film of tetragonal BaTiO3(100) on NaTmS2(10-14) by r²SCAN+rVV10 -> work of separation 1.76 J/m², shortest distance across 2.36 Å, interface dipole -0.12 eV
Fm-3m Rh2P(100) on Fm-3m TbAs(100) by r²SCAN+rVV10 -> work of separation 2.87 J/m², shortest distance across 2.41 Å, contact potential 0.773 eV
film of GaAs(100) on LaYO3(100) by r²SCAN+rVV10 -> work of separation 1.06 J/m², shortest distance across 1.87 Å, interface dipole 1.48 eV
Fm-3m SrCl2(111) on P63mc CdSe(10-10) by r²SCAN+rVV10 -> work of separation 0.28 J/m², shortest distance across 2.72 Å, interface dipole -0.40 eV
film of MgAl2O4(110) on Sr2Nb2O7(010) by r²SCAN+rVV10 -> work of separation 1.23 J/m², shortest distance across 1.86 Å, interface dipole 0.928 eV
P63/mmc Tl(0001) on Ia-3 Lu2O3(110) by r²SCAN+rVV10 (remark: this method failed a lab check: work of separation) -> work of separation 0.720 J/m²
Cu3Au(111)–C(0001) (graphite structure) interface by r²SCAN+rVV10 (remark: this method failed its lab check) -> work of separation 0.47 J/m², work of adhesion (at most twice the metal's surface energy) 0.47 J/m², contact angle 135 degrees
film of TaB(001) on PbS(100) by r²SCAN+rVV10 (remark: this method failed a lab check: work of separation) -> work of separation 2.01 J/m²